DFT results

At the r²SCAN+rVV10 level, fcc Pd(100) on a hexagonal BeO(10-10) substrate, coincidence cell 4 (remark: this method failed a lab check: work of separation) shows a work of interfacial separation of 1.25 J/m².